We ran DFT (r2SCAN) on Hf₂FeRu (space group P4/mmm, #123) and found that its mean-field critical temperature is 440 K and its θ_CW is 360 K. We ran DFT (r2SCAN) on Cs₈Ir₃O₈ (space group C2/m, #12) and found that its mean-field critical temperature is 19 K, its θ_CW is 19 K and its energy span of the magnon dispersion is 19 meV. We ran DFT (r2SCAN) on TiCrGeC (space group P3̄m1, #164) and found that its mean-field critical temperature is 1100 K and its energy span of the magnon dispersion is 400 meV. When Pb₂ReF₈ (space group P1̄, #2) is calculated with r2SCAN+rVV10, the mean-field critical temperature is 6.3 K, the θ_CW is -6.8 K, the energy span of the magnon dispersion is 1.2 meV, the maximum spin-wave velocity is 0.75 km/s and the velocity of the slowest spin waves is 0.09 km/s. We ran DFT (r2SCAN) on RaMn₂P₂ (space group I4/mmm, #139) and found that its mean-field critical temperature is 1210 K, its θ_CW is -2930 K, its energy span of the magnon dispersion is 146 meV and its maximum spin-wave velocity is 39 km/s. When CaCuCrTe₃ (space group P2₁/m, #11) is calculated with r2SCAN+rVV10, the mean-field critical temperature is 311 K, the θ_CW is 287 K, the energy span of the magnon dispersion is 83 meV and the maximum spin-wave velocity is 5.3 km/s. When Co₃OF₅ (space group Amm2, #38) is calculated with r2SCAN+U, the mean-field critical temperature is 374 K and the θ_CW is -311 K. We ran DFT (r2SCAN) on Y₂TiTe₄ (space group C2/m, #12) and found that its mean-field critical temperature is 130 K and its θ_CW is -141 K. We ran DFT (r2SCAN) on Sc₄MnAl₃ (space group Pmmm, #47) and found that its mean-field critical temperature is 879 K, its θ_CW is 873 K and its energy span of the magnon dispersion is 261 meV. When VWPt₄ (space group P4/mmm, #123) is calculated with DFT (r2SCAN) (remark: The state that began with all its spins parallel has lost its moments, and lies 68 meV per spin above this order in r2SCAN, which is far less than parallel spins do in the model. So its spins don't follow the model, and none of these values can be relied on), the mean-field critical temperature is 694 K, the θ_CW is -936 K and the energy span of the magnon dispersion is 286 meV. We ran DFT (r2SCAN) on Sr₃TiIrO₇ (space group I4mm, #107) and found that its mean-field critical temperature is 442 K, its θ_CW is 442 K and its energy span of the magnon dispersion is 792 meV. We ran DFT (r2SCAN) on CsMnN₂ (space group Cmce, #64) and found that its mean-field critical temperature is 732 K, its θ_CW is -197 K and its energy span of the magnon dispersion is 489 meV. We ran r2SCAN+U+rVV10 on vanadium tetrafluoride (space group Cmmm, #65) and found that its mean-field critical temperature is 39 K, its θ_CW is 39 K and its energy span of the magnon dispersion is 43 meV. When Cs₃Mo₆O₂(PO₄)₂(P₂O₇)₄ (space group P1̄, #2) is calculated with DFT (r2SCAN), the mean-field critical temperature is 713 K, the θ_CW is 435 K and the energy span of the magnon dispersion is 384 meV. When Rb4RhO4 (space group I4/m) is calculated with DFT (r2SCAN), the mean-field critical temperature is 42 K, the θ_CW is -42 K, the energy span of the magnon dispersion is 7.2 meV and the maximum spin-wave velocity is 4.6 km/s. When In2UMoO8 (space group Cmmm) is calculated with r2SCAN+U, the mean-field critical temperature is 36 K and the θ_CW is 3.9 K.